{"formula": "CH8N4O4Se", "sg": "P-1", "xc": "r2SCAN+D3(BJ)", "conventional cell volume (36 atoms) [Å³]": 322.3}